First-principles data

- CsNbCl6 (caesium hexachloroniobate(V)) (F-43m, No. 216): WC m_e* 2.49 mₑ
- Rb2AgRhCl6 (Fm-3m, No. 225): HSE06 unit-cell edge length a 10.12 Å, mass per unit volume 3.805 g/cc, mean nearest-neighbor separation 2.634 Å
- La2Fe2O3S2 (I4/mmm, No. 139), T = 300 K: r2SCAN phonon thermal conductivity (κ_ph) 3.8 W m⁻¹ K⁻¹, lattice thermal conductivity κ_l in the absence of isotopic disorder 3.8 W m⁻¹ K⁻¹, polycrystalline lattice thermal conductivity (100 nm grain size) 3.0 W m⁻¹ K⁻¹, phononic thermal diffusivity 1.7 mm²/s, heat capacity at constant volume (C_v) 2.25 MJ/(m³ K), heat-capacity-weighted mean anharmonic linewidth relative to frequency (%) 4.8
- Mg3IrO6 (R-3, No. 148): PBEsol real part of the complex refractive index at 589 nm 1.582, real part of the complex refractive index at 193 nm 1.952
- KSrCoBr5 (C2/c): r²SCAN+U+rVV10 DOS effective mass m_d* of the conduction band 19 mₑ, effective density of states in the conduction band at 300 K 2e+21 per cm³, energy of the next same-spin conduction band above the lowest conduction band 0.00 eV, m_h 5.2 mₑ, valence-band density-of-states effective mass 5.0 mₑ, N_v at 300 K 2.8e+20 per cm³
- Ba2NH (barium hydride nitride) (R3m, No. 160), carbon dopant on a nitrogen site (C_N), on 1 of 7 sublattice sites: HSE06 theoretical largest spacing between adjacent energy levels near the Fermi level 1.272 eV, theoretical energy separation between the highest filled and lowest empty states 1.272 eV, net spin magnetic moment per cell 1 μB, maximum local spin moment 0.331 μB
- ZnRu2O6 (P321, No. 150): r2SCAN plasma energy 0.74 eV, root mean square (RMS) electron velocity on the Fermi surface 1.45 ×10⁵ m/s, interconnect figure of merit ρλ 149 ×10⁻¹⁶ Ω m², ħω_p,min 0.65 eV, largest principal plasma frequency 0.90 eV, resistivity scaling figure of merit ρλ for the best axis 91.2 ×10⁻¹⁶ Ω m²
- Pm-3m TmTl(110) on F-43m CdS(110): r²SCAN+rVV10 minimum distance across the interface d_min 2.55 Å, interface dipole potential -0.43 eV
- NdTiTe3 (Pnma): HSE06+D3 (remark: 4f levels left out) theoretical E_gap 0.00 eV
- Rb4Nd3ErO8 (R-3m): r2SCAN convex hull distance ΔE_hull 11 meV atom⁻¹, mass per unit volume 6.06 g/cc
- ordered Mg0.75Zn0.25S (I-42m, No. 121): r2SCAN mass per unit volume 2.53 g/cc, decomposition energy ΔE_d (compound minus competing phases) 33 meV atom⁻¹, cohesive energy 3.77 eV atom⁻¹
- CsEuAsS3 (P21/c, No. 14): r²SCAN+rVV10 frequency of the highest phonon mode 381 1/cm, highest zone-center longitudinal optical phonon frequency 380 1/cm, arithmetic mean of the phonon frequencies 154 1/cm, Debye temperature θ_D from the average phonon frequency 295 K, width of the widest forbidden frequency range between phonon bands 68 1/cm, energy of zero-point lattice vibrations 28.6 meV atom⁻¹